Simulation summary

## Mo3Ge2Sn (P3m1)
mBEEF results
remark: another spin order may be lower
magnetic moment: 2.11 μB per formula unit

## Al2TeS2 (I4_1md)
r²SCAN+rVV10 results
total magnetic moment per formula unit: 0.00 μB

## Cr2Nb2TaN5 (Imm2)
HISS results
remark: another spin order may be lower
M_tot: 4.87 μB per formula unit

## MoIr2Co (Ama2)
PBEsol results
magnetic moment: 0.00 μB/formula unit

## FeSb2O4 (P4_2/mbc)
vdW-DF2 results
remark: in its own antiferromagnetic order
net magnetic moment: 0.00 μB/formula unit

## LiCaP (P-62m)
LAK results
total magnetic moment per formula unit: 0.00 μB

## TlCrS2O8 (C2/m)
r²SCAN+U results
magnetic moment: 0.00 μB/formula unit

## NpSr2K3O6 (C2/m)
r²SCAN+U results
total spin moment: 2.00 μB/formula unit

## Sn2OS3 (P-1)
r²SCAN+rVV10 results
M_tot: 0.00 μB per formula unit

## Cs3Cu2SnBr9 (P-3m1)
r²SCAN+rVV10 results
magnetic moment per formula unit: 0.46 μB

## Mn5NbP6O24 (P1)
r²SCAN+U results
total magnetic moment: 6.00 μB/formula unit

## Ga2V2O7 (C2/m)
MGGAC results
remark: another spin order may be lower
total magnetic moment: 2.00 μB/formula unit

## Ni3Mn2VP6O24 (R3)
r²SCAN+U results
net moment: 13.00 μB/formula unit

## AgRu (P-6m2)
PBE results
remark: doubtful; another spin order may be lower
magnetic moment per formula unit: 0.86 μB

## Mn4NaO5 (Cm)
r²SCAN+U results
total magnetic moment: 0.00 μB/formula unit

## cubic FeBaO3
MS2 results
remark: doubtful: the k-mesh, or the interpolation on it, may be too coarse
magnetic moment: 3.49 μB per formula unit

## SrBaH4 (Pmc2_1)
rev-vdW-DF2 results
net magnetic moment: 0.00 μB per formula unit

## U2Ir2In (P4/mbm)
EV93 results
remark: other calculations of this phase find no net moment
total spin moment: 2.80 μB/formula unit

## gallium antimonate (I4_1md)
r2SCAN results
magnetic moment: 0.00 μB/formula unit

## Ti9Zn2Al (P4/mmm)
r2SCAN results
magnetic moment: 0.00 μB/formula unit

## CdCl2-type nickel chloride
MS2 results
total magnetic moment: 2.00 μB per formula unit

## MoLaKO4 (P4/nmm)
PBEsol results
remark: another spin order may be lower
magnetic moment: 1.14 μB per formula unit

## Pb2Se5 (C2)
r²SCAN+rVV10 results
total magnetic moment: 0.00 μB per formula unit

## CoNaP2O7 (C2)
r2SCAN results
total magnetic moment: 0.00 μB/formula unit

## PbMnCl6 (R3)
rev-vdW-DF2 results
remark: another spin order may be lower
total magnetic moment: 3.00 μB per formula unit

## Cr7Pb (I4/mmm)
LDA results
magnetic moment: 0.00 μB per formula unit

## DyNa3Cl6 (P-31c)
r²SCAN+rVV10 results
remark: 4f moments left out
magnetic moment: 0.00 μB per formula unit

## VTiO3 (R3c)
HSE06 results
remark: other calculations of this phase find no net moment
net moment: 1.00 μB/formula unit

## In2CdIr (Cmcm)
r2SCAN results
total magnetic moment per formula unit: 0.00 μB

## Ti3Zr3CN2 (P31m)
r²SCAN+D3(BJ)-ATM results
remark: another spin order may be lower
net moment: 1.78 μB/formula unit

## WCr7Cs24O28 (P1)
HSE06 results
remark: the magnetic order is undecided
total magnetic moment: 2.00 μB/formula unit

## KReN2 (Cmce)
r²SCAN+rVV10 results
net moment per formula unit: 0.00 μB